First-principles data

B2 CoGa in Pm-3m
functional: r²SCAN, from the optical spectrum
free-carrier plasma energy: 4.63 eV